{"compound": "Ca₃Pt₈As", "space_group": "R3m", "method": "DFT (r2SCAN)", "(ρλ)_max (worst transport axis) [×10⁻¹⁶ Ω m²]": 26.9}
{"compound": "Ta3Nb4", "space_group": "I4/mmm", "system": "+0.75% biaxial strain in the (110) plane", "method": "HSEsol", "density of states N(E) averaged over approximately E_F ± 0.2 eV [states/eV per atom]": 1.118, "strain energy per atom [meV per atom]": 0.624, "⟨σ_∥⟩ (tension positive) [GPa]": 1.150}